{"compound": "Ni7O8", "space_group": "Cmmm", "method": "r²SCAN+U", "total magnetic moment [μB per formula unit]": 4.00}
{"compound": "Mn2AuGe", "space_group": "P4/mmm", "method": "AM05", "remark": "other calculations of this phase find no net moment", "total magnetic moment per formula unit [μB]": 5.27}
{"compound": "Sr3Cl2F4", "space_group": "I4/mmm", "method": "r²SCAN+rVV10", "net magnetic moment [μB per formula unit]": 0.00}
{"compound": "NiCoAl", "space_group": "F-43m", "method": "PBEsol", "remark": "another spin order may be lower", "total magnetic moment per formula unit [μB]": 1.09}